Calculated properties

## Ca2LaBi5 (I4/mmm)
r2SCAN+rVV10 results
nearest neighbours (Bi–Bi): 3.44 Å
nearest neighbours (Ca–Bi): 3.44 Å
nearest neighbours (La–Bi): 3.44 Å